Calculated properties

When Ta₂LiCN₂ (No. 164) is calculated with GGA-PBE, the calculated density is 10.48 g/cc, the E_compound − E_competing phases is 76 meV atom⁻¹, the energy of cohesion is 6.91 eV per atom and the DOS at E_F is 0.31 per eV per atom.
When Zr4CN3 (I4/mmm) is calculated with r²SCAN, the calculated density is 7.06 g/cc, the E_compound − E_competing phases is -1 meV atom⁻¹, the energy of cohesion is 7.34 eV per atom and the DOS at E_F is 0.27 per eV per atom.
We ran r²SCAN on In₈Sr (No. 139) and found that its calculated density is 6.77 g/cc, its E_compound − E_competing phases is 54 meV atom⁻¹, its energy of cohesion is 2.51 eV per atom and its DOS at E_F is 0.45 per eV per atom.
When ZrBa₃O₅ (No. 25) is calculated with r²SCAN, the calculated density is 5.92 g/cc and the energy of cohesion is 6.12 eV per atom.
When SnHgBi₂F₅ (No. 2) (no spin) is calculated with r²SCAN, the calculated density is 7.44 g/cc and the energy of cohesion is 3.28 eV per atom.
When Nb2Pb2C (P-3m1) is calculated with r²SCAN, the calculated density is 9.86 g/cc, the E_compound − E_competing phases is 108 meV atom⁻¹, the energy of cohesion is 5.47 eV per atom and the DOS at E_F is 0.53 per eV per atom.
We ran r2SCAN+D4 on 1T-TiTe2 (P-3m1) and found that its calculated density is 6.06 g/cc, its E_compound − E_competing phases is -35 meV atom⁻¹ and its DOS at E_F is 0.41 per eV per atom. Measurements on it find a density of 6.34 g/cm³ (hexagonal).
We ran r²SCAN on GdAu2Cd (Fm-3m) and found that its calculated density is 12.99 g/cc, its E_compound − E_competing phases is -30 meV atom⁻¹, its energy of cohesion is 3.67 eV per atom and its DOS at E_F is 0.55 per eV per atom.
When CoCa₄O₅ (No. 166) is calculated with r²SCAN, the calculated density is 3.90 g/cc and the energy of cohesion is 5.48 eV per atom.
When GdRe2SiC (Cmcm) is calculated with r²SCAN, the calculated density is 12.10 g/cc, the E_compound − E_competing phases is -35 meV atom⁻¹, the energy of cohesion is 6.79 eV per atom and the DOS at E_F is 0.44 per eV per atom.
When TiMnIr2 (Fm-3m) is calculated with GGA-PBE, the calculated density is 13.82 g/cc, the E_compound − E_competing phases is 46 meV atom⁻¹, the energy of cohesion is 6.51 eV per atom and the DOS at E_F is 0.14 per eV per atom.
When VCsF₃ (No. 194) is calculated with PBE+U, the calculated density is 4.03 g/cc.
We ran GGA-PBEsol on GaAlSb2 (P-4m2) and found that its calculated density is 4.904 g/cc, its mean nearest-neighbour distance is 2.653 Å, its cell length a is 4.338 Å, its unit-cell parameter c is 6.121 Å and its average distance from the Sb site to its 4 nearest neighbors is 2.655 Å.
When CaMg2Ga2 (I4/mmm) is calculated with r²SCAN, the calculated density is 3.37 g/cc, the E_compound − E_competing phases is -2 meV atom⁻¹, the energy of cohesion is 2.60 eV per atom and the DOS at E_F is 0.47 per eV per atom.
We ran r²SCAN on Na2Nb3O6 (P-62m) and found that its calculated density is 5.28 g/cc, its energy of cohesion is 6.05 eV per atom and its DOS at E_F is 0.19 per eV per atom.
We ran GGA-PBEsol on BeIrHf (No. 189) and found that its calculated density is 15.18 g/cc and its DOS at E_F is 0.47 per eV per atom.
We ran r²SCAN on Cu₅KS₃ (No. 125) and found that its calculated density is 5.21 g/cc, its E_compound − E_competing phases is 62 meV atom⁻¹ and its energy of cohesion is 3.65 eV per atom.
We ran r²SCAN on AlLiSi₂O₆ (No. 82) and found that its calculated density is 2.54 g/cc, its E_compound − E_competing phases is 49 meV atom⁻¹ and its energy of cohesion is 6.14 eV per atom. In experiments on AlLiSi2O6 (spodumene, C2/c), the density is 3.188 g/cm³ (298 K, X-ray).
We ran r²SCAN on ZrCuNaS₃ (No. 63) and found that its calculated density is 3.87 g/cc and its energy of cohesion is 4.67 eV per atom.
We ran r²SCAN on MnCu₂O₃ (No. 36) and found that its calculated density is 5.55 g/cc, its energy of cohesion is 4.31 eV per atom and its DOS at E_F is 0.47 per eV per atom.
When RuRh6B3 (P63mc) is calculated with r²SCAN, the calculated density is 10.80 g/cc, the E_compound − E_competing phases is 37 meV atom⁻¹, the energy of cohesion is 5.99 eV per atom and the DOS at E_F is 1.09 per eV per atom.
We ran r²SCAN on Cr₂CuSe₃Br (No. 166) and found that its calculated density is 5.48 g/cc, its E_compound − E_competing phases is 41 meV atom⁻¹, its energy of cohesion is 3.55 eV per atom and its DOS at E_F is 0.03 per eV per atom.
When TiNiN₂ (No. 166) is calculated with r2SCAN+rVV10, the calculated density is 6.08 g/cc and the energy of cohesion is 5.81 eV per atom.
When Os₃FeGd₂ (No. 166) is calculated with r²SCAN, the calculated density is 14.66 g/cc, the E_compound − E_competing phases is 2 meV atom⁻¹, the energy of cohesion is 6.41 eV per atom and the DOS at E_F is 0.68 per eV per atom.